formula	space group	case	theory	result
ordered SrAuAs0.5P0.5	P-6m2	-	r2SCAN meta-GGA	E_hull 7 meV atom⁻¹; cohesive energy per atom 3.83 eV/atom; electronic density of states at the Fermi level N(EF) 0.03 per eV per atom; bare electronic specific heat coefficient γ 0.24 mJ/(mol K²); density 7.79 g/cm^3; E_form (SOC) -1.057 eV/atom
PtNiO2	-	(11-20) film, about 7 Å thick (on the ordered crystal's own axes), with Hg for the outermost Ni	PBEsol+DMFT	Sommerfeld coefficient 7.800 mJ/(mol K²)
BiMoN2	R-3m	-	PBEsol+DMFT	Sommerfeld coefficient 10.348 mJ/(mol K²)
Sr2Mg3Si4	C2/m	-	r2SCAN meta-GGA	E_hull 2 meV atom⁻¹; cohesive energy per atom 3.44 eV/atom; electronic density of states at the Fermi level N(EF) 0.28 per eV per atom; bare electronic specific heat coefficient γ 5.85 mJ/(mol K²); density 2.93 g/cm^3